{"compound": "Hg4CdTeSe4", "space_group": "I-4m2", "method": "r2SCAN+rVV10", "volume [Å³ per atom]": 30.0}
{"compound": "monoclinic RuOF2", "space_group": "No. 14", "method": "DFT (r2SCAN)", "volume [Å³ per atom]": 12.9}
{"compound": "orthorhombic CsAg2F3", "space_group": "No. 71", "method": "SevenNet-0+D3(BJ) (machine-learned potential)", "volume [Å³ per atom]": 19.4}
{"compound": "LaCo5P2", "space_group": "Immm", "method": "DFT (r2SCAN)", "volume [Å³ per atom]": 13.1}
{"compound": "orthorhombic Ca2Rh2In", "space_group": "No. 71", "method": "DFT (r2SCAN)", "volume [Å³ per atom]": 21.9}
{"compound": "orthorhombic BaSrCa2Bi2S", "space_group": "No. 42", "method": "DFT (r2SCAN)", "volume [Å³ per atom]": 35.4}
{"compound": "rhombohedral Cd2Zn3SSe4", "space_group": "No. 160", "system": "biaxially strained by -1.5% in the (11-20) plane", "method": "hybrid DFT (HSE06)", "volume [Å³ per atom]": 24.3}
{"compound": "rhombohedral BaRh2Sn", "space_group": "No. 166", "method": "hybrid DFT (HSE06)", "volume [Å³ per atom]": 24.5}